Calculated properties

According to r2SCAN, Mg2GaCr3S8 (space group R-3m) has a c_v at 298 K of 0.577 J g⁻¹ K⁻¹.